Simulation summary

GGA-PBEsol gives Lu2NiPd (Pmma) a unit cell volume of 146.6 Å³, a number of formula units Z of 2 and a volume per atom of 18.33 Å³.

r2SCAN+D4 gives TeClF5 (Cmcm) a unit cell volume of 517.7 Å³, a number of formula units Z of 4 and a volume per atom of 18.49 Å³.

r2SCAN+rVV10 gives Tl2HgHfSe4 (I-42m) a unit cell volume (Z = 2) of 443.0 Å³.

mBEEF predicts that Ta2Ru4CoNi (P4/mmm) has a unit cell volume of 106.9 Å³ and a number of atoms in the cell of 8.

r2SCAN+rVV10 gives Sc4Se5 (C2/c) a unit cell volume (Z = 12) of 2370 Å³.

r²SCAN predicts that BeZnCd4S6 (Cm) has a unit cell volume of 530.6 Å³ and a number of formula units Z of 2.

HSE gives AuCu2Hg (I-4m2) a unit cell volume (Z = 2) of 125.6 Å³.

r2SCAN+D3(BJ) predicts that Be2PbS3 (P-3m1) has a unit cell volume of 96.74 Å³ and a number of atoms in the cell of 6.